Computed values

r2SCAN+rVV10 run on BiCdClO2 (space group C2/m, monoclinic) finished: net moment per formula unit = 0.00 μB
DFT (LDA) run on MoCo2Pt (space group I4/mmm) finished: magnetic moment = 0.00 μB/formula unit